{"formula": "SmPdGa", "sg": "#62", "xc": "r²SCAN", "remark": "metallic, and in good metals electrons carry most of the heat", "bulk modulus divided by modulus of rigidity": 4.27, "longitudinal speed of sound [km/s]": 3.78, "vt [km/s]": 1.60, "average sound velocity [km/s]": 1.81, "Debye temperature [K]": 197, "amorphous limit of the lattice thermal conductivity [W m⁻¹ K⁻¹]": 0.52}